{"formula": "Ba3MgSi2O8", "sg": "No. 164", "xc": "DFT-r2SCAN", "cell volume [Å³]": 199.1, "number of atoms in the cell": 14}
{"formula": "TlPbErO3", "sg": "No. 62", "xc": "DFT-r2SCAN", "cell volume [Å³]": 429.4, "number of formula units Z": 4}
{"formula": "BaPbSn2O6", "sg": "No. 25", "xc": "MACE-MPA-0 (machine-learned potential)", "cell volume (10 atoms) [Å³]": 145.3, "volume per atom [Å³]": 14.53}
{"formula": "LaCu3Al2", "sg": "No. 63", "xc": "DFT-r2SCAN", "cell volume (Z = 4) [Å³]": 417.4, "volume per atom [Å³]": 17.39}
{"formula": "MoSSe", "sg": "P-6m2", "xc": "PET-OMAD-S+D3(BJ) (machine-learned potential)", "cell volume [Å³]": 104.5, "number of atoms in the cell": 6}
{"formula": "NbCo2Al", "sg": "P4/mmm", "xc": "DFT-PBE", "cell volume [Å³]": 51.74, "number of formula units Z": 1, "volume per atom [Å³]": 12.93}
{"formula": "B2SeS", "sg": "No. 160", "xc": "DFT-r2SCAN", "cell volume (hexagonal axes) [Å³]": 189.2, "number of formula units Z": 3}
{"formula": "Rb2CrSnBr6", "sg": "I4/mmm", "xc": "r2SCAN+U+rVV10", "cell volume [Å³]": 664.4, "number of atoms in the cell": 20}